r2SCAN meta-GGA predicts that monoclinic K2CN2 (space group C2/m) (temp. 300 K) has a median group speed of heat-conducting phonon modes of 2.6 km/s.